DFT results

We ran DFT (r2SCAN) on Cd2ZnSe3 (Imm2) and found that its Fröhlich coupling α of the electrons is 0.387, its binding of the electrons' large polaron is 10.3 meV, its mass of the electrons' large polaron is 0.109 mₑ, its Fröhlich coupling α of the holes is 0.87, its binding of the holes' large polaron is 23.2 meV and its mean energy of the longitudinal polar phonons is 26 meV.